Computed values

At the r2SCAN+rVV10 level, CsRb2TlNd4Te8 [No. 12] shows a unit cell volume (32 atoms) of 1242 Å³.

At the PET-MAD-S 1.6 (machine-learned potential) level, RaHfO3 [No. 221] shows a unit cell volume of 76.51 Å³ and a number of atoms in the cell of 5.

At the Tersoff (force field) level, SC16 gallium monoarsenide [No. 205] shows a volume of the unit cell of 327.8 Å³ and a number of atoms in the cell of 16.

At the DFT-HSE06 level, K2Ag2ZrTe4 [No. 21] shows a unit cell volume (Z = 2) of 625.2 Å³.